- hexagonal MgIr2 in P63/mmc, #194: r²SCAN+rVV10 plasma frequency along a 4.53 eV, plasma frequency along b 4.53 eV, plasma frequency along c 4.16 eV, highest plasma frequency of any direction 4.53 eV
- B2 LiMg in Pm-3m, #221: r²SCAN+rVV10 plasma frequency along a 7.28 eV, plasma frequency along b 7.28 eV, plasma frequency along c 7.28 eV, highest plasma frequency of any direction 7.28 eV